First-principles data

Sr2MgP2 (strontium magnesium phosphide) (#72) was studied in r2SCAN+rVV10 and r2SCAN, where its electron Frohlich coupling equals 1.09, its electron polaron binding equals 37 meV, its electron polaron mass equals 0.50 m_e, its hole Frohlich coupling equals 1.28, its hole polaron binding equals 43 meV and its hole polaron mass equals 0.68 m_e.

A (10-11) slab of BaGa4O7 (barium gallium oxide) (#176) (outermost layer half a plane of O, subsurface Ba (out of BaO2), 2 O (out of BaO2), Ga, Ga, O, half a plane of O and Ga, from the bulk band edges) was studied in HSE06 hybrid DFT, where its surface ionization energy equals 7.63 eV.

A neutral Pd-on-In antisite (next to 6 In, 6 Pd and 1 Pt) in PtPd3In4 (R3) (32-atom cell) was studied in DFT (PBEsol), where its density of states within about 0.4 eV of the Fermi level equals 0.395 states/eV per atom.

Within r2SCAN+rVV10, C14H15N5O4 (P-1) is found to have an electron mass (along a) of 6.5 m_e.